Computed values

tetragonal RbAuF4 (rubidium tetrafluoroaurate) (I4/mcm), p-type carriers / HSE06 with spin–orbit coupling (remark: The holes are so heavy that they may hop rather than move in bands, which the calculation assumes) / S (900 K, doping 1e+18 cm⁻³) 843 μV/K / S (900 K, doping 1e+19 cm⁻³) 644 μV/K / S (900 K, doping 1e+20 cm⁻³) 446 μV/K / S (900 K, doping 1e+21 cm⁻³) 243 μV/K
trigonal TbH3 (terbium trihydride) (P-3c1), electrons as charge carriers / HSE06 / S (900 K, doping 1e+18 cm⁻³) 1 μV/K / S (900 K, doping 1e+19 cm⁻³) -177 μV/K / S (900 K, doping 1e+20 cm⁻³) -145 μV/K
ScH3 (Fm-3m), electrons / r2SCAN with spin–orbit coupling (remark: The undoped crystal's own electrons and holes change the coefficient by 10 μV/K or more up to 10²¹ per cm³ at 300 K, up to 10²¹ at 600 K and up to 10²¹ at 900 K, and the second set's often at heavier doping and lower temperature too. Those values hang on the overlap, and on giving electrons and holes the same relaxation time. r2SCAN can close a real gap. HSE06 gives these bands no gap) / S (900 K, doping 1e+18 cm⁻³) -8 μV/K / S (900 K, doping 1e+19 cm⁻³) -8 μV/K / S (900 K, doping 1e+20 cm⁻³) -9 μV/K / S (900 K, doping 1e+21 cm⁻³) -21 μV/K
cubic struvite analogue CsMgAsO4·6H2O, p-type carriers / r2SCAN with spin–orbit coupling (remark: The holes are so heavy that they may hop rather than move in bands, which the calculation assumes) / S (900 K, doping 1e+18 cm⁻³) 844 μV/K / S (900 K, doping 1e+19 cm⁻³) 645 μV/K / S (900 K, doping 1e+20 cm⁻³) 446 μV/K / S (900 K, doping 1e+21 cm⁻³) 246 μV/K
CdTe (cadmium telluride), p-type carriers / r2SCAN with spin–orbit coupling (remark: The undoped crystal's own electrons and holes change the coefficient by 10 μV/K or more up to 10¹⁸ per cm³ at 900 K, and the second set's often at heavier doping and lower temperature too. Those values hang on the gap, and on giving electrons and holes the same relaxation time. r2SCAN usually makes a gap too narrow. HSE06 gives these bands a gap of 1.28 eV) / S (900 K, doping 1e+18 cm⁻³) 607 μV/K / S (900 K, doping 1e+19 cm⁻³) 426 μV/K / S (900 K, doping 1e+20 cm⁻³) 236 μV/K / S (900 K, doping 1e+21 cm⁻³) 95 μV/K
majindeite (Mo3Mg2O8), p-type carriers / r2SCAN+U with spin–orbit coupling (remark: The holes are so heavy that they may hop rather than move in bands, which the calculation assumes) / S (900 K, doping 1e+18 cm⁻³) 866 μV/K / S (900 K, doping 1e+19 cm⁻³) 668 μV/K / S (900 K, doping 1e+20 cm⁻³) 470 μV/K / S (900 K, doping 1e+21 cm⁻³) 269 μV/K
orthorhombic Sn4Te3Se (Cmmm), electrons as charge carriers / r2SCAN with spin–orbit coupling (remark: The undoped crystal's own electrons and holes change the coefficient by 10 μV/K or more up to 10¹⁹ per cm³ at 300 K, up to 10²⁰ at 600 K and up to 10²⁰ at 900 K, and the second set's often at heavier doping and lower temperature too. Those values, of which some even have their sign reversed, hang on the overlap, and on giving electrons and holes the same relaxation time. r2SCAN can close a real gap. HSE06 gives these bands no gap) / S (900 K, doping 1e+18 cm⁻³) 52 μV/K / S (900 K, doping 1e+19 cm⁻³) 27 μV/K / S (900 K, doping 1e+20 cm⁻³) -127 μV/K / S (900 K, doping 1e+21 cm⁻³) -132 μV/K
monoclinic GeIr2Se5 (P2/m), p-type carriers / HSE06 with spin–orbit coupling / S (900 K, doping 1e+18 cm⁻³) 723 μV/K / S (900 K, doping 1e+19 cm⁻³) 561 μV/K / S (900 K, doping 1e+20 cm⁻³) 364 μV/K / S (900 K, doping 1e+21 cm⁻³) 170 μV/K
monoclinic GeNb2O6 (Cc), electrons as charge carriers / r2SCAN with spin–orbit coupling / S (900 K, doping 1e+18 cm⁻³) -796 μV/K / S (900 K, doping 1e+19 cm⁻³) -598 μV/K / S (900 K, doping 1e+20 cm⁻³) -400 μV/K / S (900 K, doping 1e+21 cm⁻³) -200 μV/K
trigonal CuMgLaP2 (P3m1), electrons as charge carriers / r2SCAN with spin–orbit coupling (remark: The undoped crystal's own electrons and holes change the coefficient by 10 μV/K or more up to 10¹⁸ per cm³ at 600 K and up to 10¹⁹ at 900 K, and the second set's often at heavier doping and lower temperature too. Those values hang on the gap, and on giving electrons and holes the same relaxation time. r2SCAN usually makes a gap too narrow. HSE06 gives these bands a gap of 1.03 eV) / S (900 K, doping 1e+18 cm⁻³) -125 μV/K / S (900 K, doping 1e+19 cm⁻³) -454 μV/K / S (900 K, doping 1e+20 cm⁻³) -324 μV/K / S (900 K, doping 1e+21 cm⁻³) -152 μV/K
κ-aluminum fluoride, p-type carriers / r2SCAN with spin–orbit coupling / S (900 K, doping 1e+18 cm⁻³) 854 μV/K / S (900 K, doping 1e+19 cm⁻³) 655 μV/K / S (900 K, doping 1e+20 cm⁻³) 457 μV/K / S (900 K, doping 1e+21 cm⁻³) 259 μV/K
rhombohedral SrBaTe2 (R-3m), p-type carriers / HSE06 with spin–orbit coupling / S (900 K, doping 1e+18 cm⁻³) 620 μV/K / S (900 K, doping 1e+19 cm⁻³) 422 μV/K / S (900 K, doping 1e+20 cm⁻³) 232 μV/K / S (900 K, doping 1e+21 cm⁻³) 90 μV/K
CoAsS (Pmn21), electrons / HSE06 with spin–orbit coupling / S (900 K, doping 1e+18 cm⁻³) -153 μV/K / S (900 K, doping 1e+19 cm⁻³) -514 μV/K / S (900 K, doping 1e+20 cm⁻³) -343 μV/K / S (900 K, doping 1e+21 cm⁻³) -190 μV/K
trigonal YSiTe3 (P-31m), electrons as charge carriers / r2SCAN with spin–orbit coupling (remark: The undoped crystal's own electrons and holes change the coefficient by 10 μV/K or more up to 10¹⁸ per cm³ at 900 K, and the second set's often at heavier doping and lower temperature too. Those values hang on the gap, and on giving electrons and holes the same relaxation time. r2SCAN usually makes a gap too narrow. HSE06 gives these bands a gap of 1.21 eV) / S (900 K, doping 1e+18 cm⁻³) -442 μV/K / S (900 K, doping 1e+19 cm⁻³) -450 μV/K / S (900 K, doping 1e+20 cm⁻³) -260 μV/K / S (900 K, doping 1e+21 cm⁻³) -88 μV/K
tetragonal BeMgSi2P4 (I-4), electrons as charge carriers / r2SCAN with spin–orbit coupling / S (900 K, doping 1e+18 cm⁻³) -592 μV/K / S (900 K, doping 1e+19 cm⁻³) -398 μV/K / S (900 K, doping 1e+20 cm⁻³) -225 μV/K / S (900 K, doping 1e+21 cm⁻³) -100 μV/K
orthorhombic Ga2GeO4 (Ama2), p-type carriers / HSE06 with spin–orbit coupling / S (900 K, doping 1e+18 cm⁻³) 810 μV/K / S (900 K, doping 1e+19 cm⁻³) 611 μV/K / S (900 K, doping 1e+20 cm⁻³) 413 μV/K / S (900 K, doping 1e+21 cm⁻³) 216 μV/K
KCd(NO2)3 (R3), holes / r2SCAN with spin–orbit coupling / S (900 K, doping 1e+18 cm⁻³) 803 μV/K / S (900 K, doping 1e+19 cm⁻³) 605 μV/K / S (900 K, doping 1e+20 cm⁻³) 406 μV/K / S (900 K, doping 1e+21 cm⁻³) 207 μV/K
cubic MgSrBaTeO6 (F-43m), electrons as charge carriers / HSE06 with spin–orbit coupling / S (900 K, doping 1e+18 cm⁻³) -510 μV/K / S (900 K, doping 1e+19 cm⁻³) -314 μV/K / S (900 K, doping 1e+20 cm⁻³) -137 μV/K
cubic Zn3Sb4O6F6 (I-43m), p-type carriers / r2SCAN with spin–orbit coupling / S (900 K, doping 1e+18 cm⁻³) 812 μV/K / S (900 K, doping 1e+19 cm⁻³) 614 μV/K / S (900 K, doping 1e+20 cm⁻³) 416 μV/K / S (900 K, doping 1e+21 cm⁻³) 217 μV/K
corundum-type Ta2Mg4O9, electrons as charge carriers / r2SCAN with spin–orbit coupling / S (900 K, doping 1e+18 cm⁻³) -712 μV/K / S (900 K, doping 1e+19 cm⁻³) -513 μV/K / S (900 K, doping 1e+20 cm⁻³) -318 μV/K
orthorhombic tin monosulfide (Pnma), p-type carriers / r2SCAN with spin–orbit coupling (remark: The undoped crystal's own electrons and holes change the coefficient by 10 μV/K or more up to 10¹⁸ per cm³ at 600 K and up to 10¹⁹ at 900 K, and the second set's often at heavier doping and lower temperature too. Those values hang on the gap, and on giving electrons and holes the same relaxation time. r2SCAN usually makes a gap too narrow. HSE06 gives these bands a gap of 0.66 eV) / S (900 K, doping 1e+18 cm⁻³) 57 μV/K / S (900 K, doping 1e+19 cm⁻³) 325 μV/K / S (900 K, doping 1e+20 cm⁻³) 191 μV/K / S (900 K, doping 1e+21 cm⁻³) 64 μV/K
triclinic C12H14O16Zn3 (zinc citrate dihydrate) (P-1), electrons as charge carriers / HSE06 with spin–orbit coupling (remark: The electrons are so heavy that they may hop rather than move in bands, which the calculation assumes) / S (900 K, doping 1e+18 cm⁻³) -797 μV/K / S (900 K, doping 1e+19 cm⁻³) -599 μV/K / S (900 K, doping 1e+20 cm⁻³) -400 μV/K / S (900 K, doping 1e+21 cm⁻³) -200 μV/K
rhombohedral SnTiMg2O6 (R3), p-type carriers / HSE06 with spin–orbit coupling / S (900 K, doping 1e+18 cm⁻³) 900 μV/K / S (900 K, doping 1e+19 cm⁻³) 702 μV/K / S (900 K, doping 1e+20 cm⁻³) 503 μV/K / S (900 K, doping 1e+21 cm⁻³) 305 μV/K
orthorhombic GeAsS (Pnna), electrons as charge carriers / HSE06 with spin–orbit coupling / S (900 K, doping 1e+18 cm⁻³) -704 μV/K / S (900 K, doping 1e+19 cm⁻³) -505 μV/K / S (900 K, doping 1e+20 cm⁻³) -309 μV/K / S (900 K, doping 1e+21 cm⁻³) -125 μV/K
stannite-type copper zinc silicon selenide, electrons as charge carriers / HSE06 with spin–orbit coupling / S (900 K, doping 1e+18 cm⁻³) -421 μV/K / S (900 K, doping 1e+19 cm⁻³) -237 μV/K / S (900 K, doping 1e+20 cm⁻³) -130 μV/K
BaYAgSe3 (Cmcm), electrons / HSE06 with spin–orbit coupling / S (900 K, doping 1e+18 cm⁻³) -593 μV/K / S (900 K, doping 1e+19 cm⁻³) -395 μV/K / S (900 K, doping 1e+20 cm⁻³) -207 μV/K / S (900 K, doping 1e+21 cm⁻³) -67 μV/K
HgZnSe2 (Pna21), electrons / HSE06 with spin–orbit coupling / S (900 K, doping 1e+18 cm⁻³) -330 μV/K / S (900 K, doping 1e+19 cm⁻³) -156 μV/K
orthorhombic silicon diselenide (Ibam), p-type carriers / r2SCAN with spin–orbit coupling / S (900 K, doping 1e+18 cm⁻³) 740 μV/K / S (900 K, doping 1e+19 cm⁻³) 542 μV/K / S (900 K, doping 1e+20 cm⁻³) 344 μV/K / S (900 K, doping 1e+21 cm⁻³) 151 μV/K
Suzuki-type MgLi6Br8 (Fm-3m), electrons as charge carriers / HSE06 with spin–orbit coupling / S (900 K, doping 1e+18 cm⁻³) -496 μV/K / S (900 K, doping 1e+19 cm⁻³) -300 μV/K / S (900 K, doping 1e+20 cm⁻³) -127 μV/K
In3AsS3 (Cm), holes / r2SCAN with spin–orbit coupling (remark: The undoped crystal's own electrons and holes change the coefficient by 10 μV/K or more up to 10¹⁹ per cm³ at 900 K, and the second set's often at heavier doping and lower temperature too. Those values hang on the gap, and on giving electrons and holes the same relaxation time. r2SCAN usually makes a gap too narrow. HSE06 gives these bands a gap of 1.25 eV) / S (900 K, doping 1e+18 cm⁻³) 160 μV/K / S (900 K, doping 1e+19 cm⁻³) 472 μV/K / S (900 K, doping 1e+20 cm⁻³) 285 μV/K / S (900 K, doping 1e+21 cm⁻³) 86 μV/K
rhombohedral Pt2S3 (platinum sesquisulfide) (R-3m), electrons as charge carriers / HSE06 with spin–orbit coupling / S (900 K, doping 1e+18 cm⁻³) 15 μV/K / S (900 K, doping 1e+19 cm⁻³) 15 μV/K / S (900 K, doping 1e+20 cm⁻³) 15 μV/K / S (900 K, doping 1e+21 cm⁻³) 18 μV/K
LaB2C2 (P4/mbm), holes / r2SCAN with spin–orbit coupling (remark: The undoped crystal's own electrons and holes change the coefficient by 10 μV/K or more up to 10²¹ per cm³ at 300 K, up to 10²¹ at 600 K and up to 10²¹ at 900 K, and the second set's often at heavier doping and lower temperature too. Those values, of which some even have their sign reversed, hang on the overlap, and on giving electrons and holes the same relaxation time. r2SCAN can close a real gap) / S (900 K, doping 1e+18 cm⁻³) -11 μV/K / S (900 K, doping 1e+19 cm⁻³) -11 μV/K / S (900 K, doping 1e+20 cm⁻³) -11 μV/K / S (900 K, doping 1e+21 cm⁻³) -12 μV/K